DFT results

| compound | symmetry | theory | result |
|---|---|---|---|
| Sc4TeS5 | C2/m | DFT (r2SCAN) | volume of the conventional unit cell (20 atoms) 469.6 Å³; volume per atom 23.48 Å³ |
| ZnCd5Se2Te4 | P3m1 | DFT (r2SCAN) | cell volume V 383.6 Å³; number of atoms in the cell 12; volume per atom 31.97 Å³ |
| BaZnO2 | Cmcm | DFT (PBEsol) | unit cell volume 242.9 Å³; number of atoms in the cell 16 |
| TaIr7 | Fm-3m | PET-MAD-S 1.6 (machine-learned potential) | unit-cell volume (Z = 4) 468.4 Å³ |
| Pb3HfZr2S9 | Cmmm | DFT (r2SCAN) | cell volume 756.6 Å³; number of formula units Z 2 |
| MgBe3C2 | P4/nmm | r2SCAN+rVV10 | cell volume (Z = 2) 94.20 Å³; volume per atom 7.850 Å³ |
| GeSiO4 | P21 | DFT (PBEsol) | conventional cell volume 177.2 Å³; number of formula units Z 2 |
| V5W3 | Cmmm | PET-MAD-S 1.6 (machine-learned potential) | unit cell volume (16 atoms) 230.4 Å³; volume per atom 14.40 Å³ |
| SrIrSn | P4/nmm | DFT (PBE) | unit cell volume (6 atoms) 156.2 Å³ |
| alpha-GeTe | - | DFT (r2SCAN) | cell volume V (hexagonal axes) 167.2 Å³; number of formula units Z 3; volume per atom 27.87 Å³ |
| AgCd2InSe4 | Cm | r2SCAN+rVV10 | cell volume 447.5 Å³; number of atoms in the cell 16 |
| AuPt | Pmmn | vdW-DF3-opt2 | volume of the conventional unit cell (Z = 2) 65.32 Å³ |
| Ca8Ni2Zn | Cm | DFT (r2SCAN) | volume of the unit cell (Z = 2) 671.0 Å³ |
| HfCoNiSi2 | C2/m | WC | unit cell volume 264.5 Å³; number of formula units Z 4 |
| Bi2CuO4 | I4/mmm | hybrid DFT (HSE06) | unit cell volume 191.0 Å³; number of formula units Z 2 |
| Ba2CoRuO6 | P63mc | r2SCANh | conventional cell volume (20 atoms) 261.8 Å³; volume per atom 13.09 Å³ |